With PET-MAD-S 1.6 (machine-learned potential), we obtain for CdZn<sub>3</sub>S<sub>3</sub>Te in P3m1 (uniaxially strained by -0.75% along [1-100]) a lowest zone-centre optic mode frequency (negative when imaginary) of 40.71 cm-1. With DFT (PBEsol), we obtain for Cs<sub>2</sub>SiCl<sub>6</sub> in Fm-3m a lowest zone-centre optic mode frequency (negative when imaginary) of 52.49 cm-1, a κ<sub>l</sub>,avg (300 K) of 0.640 W/m-K, a κ<sub>l</sub>,avg (300 K, no isotope scattering) of 0.654 W/m-K, an ε<sub>∞</sub> (isotropic average) of 2.861, a mean long-wavelength refractive index of 1.692 and a n<sub>e</sub> − n<sub>o</sub> of 0.000. Calculations on GdPt<sub>5</sub>Al<sub>2</sub> in I4/mmm with HSEsol yield a lowest zone-centre optic mode frequency (negative when imaginary) of 77.11 cm-1. With DFT (PBEsol), we obtain for Sn4Cd2SeTe5 in P3m1 (on the lattice of Sn4Ge2SeTe5) a lowest zone-centre optic mode frequency (negative when imaginary) of 24.62 cm-1. Calculations on antiperovskite Ca<sub>3</sub>SnO in Pm-3m (+1.5% biaxial strain parallel to (111), zero out-of-plane strain) with DFT (PBEsol) yield a lowest zone-centre optic mode frequency (negative when imaginary) of 105.6 cm-1. Calculations on Ca<sub>2</sub>N<sub>2</sub>F in C2/c (ε<sub>biax</sub> = -1% in the (001) plane) with DFT (PBEsol) yield a lowest zone-centre optic mode frequency (negative when imaginary) of 140.6 cm-1. Calculations on Mg<sub>4</sub>Rh<sub>2</sub>SnGe in P-6m2 with PET-MAD-S 1.6 (machine-learned potential) yield a lowest zone-centre optic mode frequency (negative when imaginary) of 78.50 cm-1. Calculations on Y<sub>2</sub>In<sub>3</sub>Ga<sub>3</sub>N<sub>8</sub> in P3m1 with PET-MAD-S 1.6 (machine-learned potential) yield a lowest zone-centre optic mode frequency (negative when imaginary) of 31.44 cm-1. With DFT (PBEsol), we obtain for Ga<sub>5</sub>Sb<sub>3</sub>N<sub>6</sub>As<sub>2</sub> in P3m1 (keeping the Ga<sub>5</sub>Al<sub>3</sub>N<sub>6</sub>As<sub>2</sub> lattice) a lowest zone-centre optic mode frequency (negative when imaginary) of -41.55 cm-1. With DFT (r2SCAN), we obtain for ordered AlAs<sub>0.2</sub>Sb<sub>0.8</sub> in R3m (uniaxially strained by +1% along [1-100]) a lowest zone-centre optic mode frequency (negative when imaginary) of 40.71 cm-1. With DFT (r2SCAN), we obtain for Zn5S3SeTe in R3m (+3% biaxial strain in the (10-10) plane) a lowest zone-centre optic mode frequency (negative when imaginary) of 37.28 cm-1. With DFT (r2SCAN), we obtain for MoP in P-6m2 (+2% biaxial strain in the (11-20) plane, other dimensions held) a lowest zone-centre optic mode frequency (negative when imaginary) of 364.4 cm-1, an electron-phonon coupling strength λ of 0.301 and a mean free path of electrons at room temperature of 9.272 nm.